Simulation summary

GGA-PBEsol predicts that BaAg2SnTeS2Se [P1] has a cell volume V (Z = 1) of 215.3 Å³.
MACE-MPA-0 (machine-learned potential) gives Ti8Ir2Ga [C2/m] a unit-cell volume (Z = 2) of 347.4 Å³.
r2SCAN+rVV10 gives AgCd2AlTe4 [I-4] a unit-cell volume of 517.6 Å³ and a number of atoms in the cell of 16.
vdW-DF-cx predicts that Nb2Sb2S4F [R-3m] has a cell volume V (hexagonal axes, 27 atoms) of 532.7 Å³.
PET-OMat-S (machine-learned potential) gives BaGe3Te4 [Pm] a volume of the conventional unit cell (8 atoms) of 261.1 Å³.
r²SCAN predicts that LiMgHg [I4mm] has a unit-cell volume (6 atoms) of 113.2 Å³.
GGA-PBE gives BaSrTa2O6 [P4/mmm] a cell volume of 137.0 Å³ and a number of formula units Z of 1.
r²SCAN predicts that Mg2V4O9 [C2/c] has a unit cell volume of 592.2 Å³ and a number of atoms in the cell of 60.
LDA gives BiSbS3 [R3m] a unit-cell volume (hexagonal axes, Z = 3) of 353.7 Å³ and a volume per atom of 23.58 Å³.
r²SCAN gives Pr3Cu4Si4 [Immm] a conventional cell volume (Z = 2) of 405.7 Å³.
AM05 predicts that TaN [P63/mmc] has a volume of the unit cell (4 atoms) of 41.66 Å³ and a volume per atom of 10.42 Å³.
r2SCAN+rVV10 gives La3Sb3N [C2/m] a conventional cell volume of 814.5 Å³ and a number of atoms in the cell of 28.
r2SCAN+U gives MnFe2TcO6 [R3] a unit-cell volume (hexagonal axes, Z = 3) of 319.5 Å³ and a volume per atom of 10.65 Å³.
r2SCAN+rVV10 gives C6H18Cl4CoN2 [P-1] a cell volume of 656.0 Å³ and a number of atoms in the cell of 62.
optB88-vdW gives LiTaOsSn [F-43m] a volume of the conventional unit cell (16 atoms) of 257.2 Å³.
r²SCAN gives Na2CaPuF8 [I-4m2] a unit cell volume of 321.1 Å³, a number of atoms in the cell of 24 and a volume per atom of 13.38 Å³.
r2SCAN-L gives silver indium sulfide [P3m1] a unit cell volume of 87.35 Å³ and a number of formula units Z of 1.
LDA predicts that WMoPt2 [Pmmm] has a unit cell volume of 58.69 Å³, a number of formula units Z of 1 and a volume per atom of 14.67 Å³.
r2SCAN+U predicts that Na3Ca2WO6 [C2/m] has a unit-cell volume (24 atoms) of 304.6 Å³.
PBE+D3 predicts that Ca3MgO4 [Pm-3m] has a volume of the conventional unit cell of 104.7 Å³ and a number of atoms in the cell of 8.
r²SCAN gives MgRuIrO6 [P-31c] a volume of the unit cell of 182.5 Å³ and a number of formula units Z of 2.
WC predicts that CdNi2Ga [P4/mmm] has a volume of the conventional unit cell of 52.98 Å³ and a number of atoms in the cell of 4.
GGA-PBE gives Cs2TiTe3 [Cmcm] a cell volume V (24 atoms) of 1059 Å³.
WC gives ScCr2 [P63/mmc] a unit cell volume of 172.4 Å³ and a number of atoms in the cell of 12.